| formula | symmetry | method | cell volume per atom [Å³ per atom] |
|---|---|---|---|
| Ag₃AuTeSe | #8 | r2SCAN+D3(BJ) | 25 |